DFT results

| crystal | symmetry | theory | remark | result |
|---|---|---|---|---|
| NbInBiTe5 | P3 | r²SCAN+rVV10 | the magnetic order is undecided | magnetic moment 0.44 μB per formula unit |
| Cu3CsSe2 | C2 | HSE06 | - | total spin moment 0.00 μB/formula unit |
| LiMgBe4 | F-43m | r2SCAN | - | net moment 0.00 μB/formula unit |
| K2B2OS4 | Pbcn | HSE06 | - | total magnetic moment per formula unit 0.00 μ_B |
| ZnHgCuAgBr6 | C2 | r²SCAN+rVV10 | - | net magnetic moment 0.00 μB/formula unit |
| TiO2-II | - | r²SCANh | - | magnetic moment 0.00 μB/formula unit |
| Au2Ca2O5 | P42/m | PBE | - | magnetic moment 0.00 μB/formula unit |
| PbAu3K2 | Pmma | LDA | - | total magnetic moment 0.00 μB per formula unit |
| SnMg2SiN4 | I-42m | r2SCAN | - | magnetic moment per formula unit 0.00 μB |
| Ba3In2O6 | I4/mmm | r2SCAN | - | total magnetic moment 0.00 μB/formula unit |
| TiZrAs | I4/mmm | r2SCAN | - | magnetic moment 0.00 μB/formula unit |
| OsUSi | Pnma | r2SCAN | - | net magnetic moment 0.00 μB/formula unit |